Simulation summary

Task: estimate the r2SCAN result for the 193Ir Mössbauer spectrum of Ti6IrPt5 [C2/m].
Answer: isomer shift (IS) at the Ir site relative to Ir metal 1.09 mm/s

Task: estimate the HSE06 with spin-orbit coupling result for zircon-type thorium germanate.
Answer: HSE06 direct–fundamental gap difference including SOC 0.04 eV and SOC-induced band gap narrowing (HSE06) 0.09 eV